First-principles data

## ordered Ge0.75Sn0.25O2 in #71
MACE-MPA-0 (machine-learned potential) results
conventional cell volume: 250.8 Å³
number of atoms in the cell: 24

## Pt in Fm-3m
PBE results
cell volume: 62.78 Å³
number of atoms in the cell: 4

## GaAgI4 in #82
r2SCAN results
unit cell volume: 495.1 Å³
number of formula units Z: 2
volume per atom: 41.26 Å³

## CuAg3TeS in #4
HSE06+D3 results
cell volume (12 atoms): 229.3 Å³
volume per atom: 19.11 Å³

## RhNbBaO6 in #149
r2SCAN results
cell volume V: 138.3 Å³
number of atoms in the cell: 9
volume per atom: 15.37 Å³

## α-aluminium oxide
optB88-vdW results
unit cell volume (hexagonal axes): 265.4 Å³
number of formula units Z: 6
volume per atom: 8.846 Å³

## Pd3CaO4 in #223
r2SCAN results
unit-cell volume: 191.2 Å³
number of formula units Z: 2
volume per atom: 11.95 Å³

## CsSc12As6Te9 in P-62m
r2SCAN+rVV10 results
cell volume V: 795.8 Å³
number of formula units Z: 1

## ordered Hf0.5Ti0.5Si2 in #38
PET-MAD-S 1.6 (machine-learned potential) results
unit cell volume (12 atoms): 181.5 Å³

## Cu3Cs3As2 in #166
PBEsol+D3 results
unit cell volume (hexagonal axes, 24 atoms): 677.2 Å³

## Sr3Ir2NiO9 in P63/mmc
PBE+U results
cell volume (Z = 2): 390.6 Å³
volume per atom: 13.02 Å³

## Cu2Pt3Pd3 in #71
EAM (force field) results
cell volume V (Z = 2): 222.1 Å³